{"formula": "Na2AcNpCl8", "sg": "P2/m, No. 10", "xc": "DFT-HSE06", "calculated bandgap [eV]": 3.7}
{"formula": "YAgGe", "sg": "P-62m, No. 189", "xc": "DFT-r2SCAN", "plasma frequency ω_p [eV]": 1.28, "square root of the mean-square Fermi velocity [×10⁵ m/s]": 3.71, "ρ_0 × λ [×10⁻¹⁶ Ω m²]": 122, "lowest Drude plasma frequency [eV]": 0.83, "maximum plasma frequency [eV]": 1.89, "ρ_0λ along the best axis [×10⁻¹⁶ Ω m²]": 61.0}
{"formula": "ScTiP2", "sg": "R-3m", "case": "at 10 GPa", "xc": "BEEF-vdW", "V/N [Å³ per atom]": 16}
{"formula": "YPdAl2", "sg": "Cmcm, No. 63", "xc": "DFT-r2SCAN", "elastic modulus c44 [GPa]": 60.5, "elastic modulus c55 [GPa]": 92.5, "elastic modulus c66 [GPa]": 45.0}
{"formula": "Te2Se", "sg": "R3m, No. 160", "xc": "HSE06 + SOC", "thermopower S (undoped, T = 300 K) [uV/K]": -142, "thermopower S (undoped, T = 600 K) [uV/K]": -45, "thermopower S (undoped, T = 900 K) [uV/K]": -34}
{"formula": "V3NiRu4", "sg": "I4/mmm, No. 139", "xc": "DFT-r2SCAN", "free-carrier plasma energy without interband screening [eV]": 3.83, "lowest bare plasma energy over all polarisations [eV]": 3.77, "lowest plasmon excitation energy [eV]": 10.63, "LSPR quality factor −ε′/ε″ (λ = 633 nm)": 0.05, "α_s (opaque sample) [%]": 33, "visible light transmittance of a 10 nm film [%]": 9}
{"formula": "In5P2Bi2Sb", "sg": "C2", "xc": "DFT-PBEsol", "V/N [Å³ per atom]": 32}
{"formula": "HfCuGe", "sg": "P63mc", "case": "on the lattice of HfCuSn", "xc": "DFT-PBEsol", "lowest ω_opt(Γ) (< 0 if imaginary) [cm^-1]": 79.23}
{"formula": "La2IrCu", "sg": "P21/m, No. 11", "xc": "DFT-r2SCAN", "ρλ along the worst axis [×10⁻¹⁶ Ω m²]": 20.2}
{"formula": "Tb3Si2O6Cl5", "sg": "C2/m, No. 12", "xc": "DFT-r2SCAN", "bulk modulus under hydrostatic loading [GPa]": 57.2}
{"formula": "YPd3Al9", "sg": "R32, No. 155", "xc": "DFT-r2SCAN", "electric field gradient (EFG) V_zz at yttrium nuclei [×10²¹ V/m²]": 0.84, "η of the EFG at Y": 0.00, "electric field gradient (EFG) V_zz at palladium nuclei [×10²¹ V/m²]": 0.82, "η of the EFG at Pd": 0.44, "magnitude of C_Q(Pd) [MHz]": 13.2, "highest NQR transition frequency for Pd [MHz]": 3.81}
{"formula": "TiTaNiPd", "sg": "P4mm, No. 99", "xc": "DFT-r2SCAN", "plasma frequency ω_p [eV]": 4.36, "square root of the mean-square Fermi velocity [×10⁵ m/s]": 4.75, "ρ_0 × λ [×10⁻¹⁶ Ω m²]": 12.8, "lowest Drude plasma frequency [eV]": 3.48, "maximum plasma frequency [eV]": 4.74, "ρ_0λ along the best axis [×10⁻¹⁶ Ω m²]": 10.9}
{"formula": "A15 Nb3Rh", "case": "Mo dopant on a Rh site, 1 in 8", "xc": "r2SCAN+rVV10", "remark": "doubtful", "energy of substitution [eV]": 1.2}
{"formula": "YClBr2", "sg": "C2/m", "case": "+0.75% biaxial strain in the (001) plane", "xc": "PET-MAD-S 1.6+D3(BJ) (machine-learned potential)", "lowest ω_opt(Γ) (< 0 if imaginary) [cm^-1]": 42.14}
{"formula": "La3Pd4Si4", "sg": "Immm, No. 71", "case": "(100)-oriented surface, La3Pd4Si4-terminated, with La3Pd4Si4 beneath", "xc": "DFT-r2SCAN", "Δz of surface Si (positive away from the slab center) [angstrom]": -0.02, "Δz of surface La (positive away from the slab center) [angstrom]": -0.16}
{"formula": "amorphous germanium-antimony-tellurium-selenium (32 at.% Ge, 15 at.% Sb, 25 at.% Te and 28 at.% Se)", "xc": "r2SCAN+rVV10", "remark": "a learned potential made the glass", "harmonic lattice specific heat C_V at 500 K [J/g·K]": 0.258, "harmonic lattice specific heat C_V at 600 K [J/g·K]": 0.259}